DFT results

- IrTe3 [P21/c, #14]: r2SCAN+rVV10 unit-cell volume (48 atoms) 1224 Å³, volume per atom 25.50 Å³
- MgSiO3 [C2/m]: rigid-ion Morse (force field) volume of the unit cell (20 atoms) 189.9 Å³
- AuBiNaRb [Ama2, #40]: DFT (LDA) volume of the conventional unit cell 494.4 Å³, number of atoms in the cell 16
- Hf3Zn5 [Pmmm, #47]: DFT-PBEsol unit-cell volume (8 atoms) 132.0 Å³